First-principles data

K<sub>3</sub>Ir<sub>2</sub>O<sub>6</sub> in R-3 was studied in DFT (r2SCAN), where its net μ<sub>spin</sub> (SOC) equals 0.70 μB per formula unit.
Within hybrid DFT (HSE06), Ag<sub>2</sub>Ni<sub>2</sub>F<sub>7</sub> in Fd-3m is found to have a calculated bandgap energy of 0.00 eV.
Ba<sub>2</sub>YCr<sub>3</sub>O<sub>7</sub> in Pmmm (600 K) was studied in r²SCAN+U, where its κ<sub>L</sub> ∥ a (within one 100 nm grain) equals 2.6 W/m-K, its lattice thermal conductivity along the b axis within a single 100 nm grain equals 3.0 W/m-K and its grain-interior phonon thermal conductivity parallel to c at 100 nm grain size equals 2.2 W/m-K.
Within hybrid DFT (HSE06), As in place of Ge or Si at the interface of Ti5Si3(0001) on Si0.5Ge0.5(111) (1.88×10¹⁴ per cm²) (remark: another sort of site lies lower; an idealized interface; the same calculation in r2SCAN failed its lab check) is found to have an electron injection barrier at the contact of 0.60 eV and a Schottky barrier height to p-type material, φ<sub>Bp</sub> of 0.32 eV.